SG4 run on In4AlP4As in R3m finished: cell volume V (hexagonal axes) = 741.5 Å³, number of formula units Z = 3
rVV10 run on WMoS2Te2 in P-6m2, #187 finished: cell volume V = 133.8 Å³, number of formula units Z = 1, volume per atom = 22.30 Å³
rSCAN run on LiCd2AlSe4 in I-4, #82 finished: cell volume V (Z = 2) = 410.2 Å³
r2SCAN+rVV10 run on C8H6CdClN3O3S in P21, #4 finished: cell volume V = 519.3 Å³, number of formula units Z = 2, volume per atom = 11.29 Å³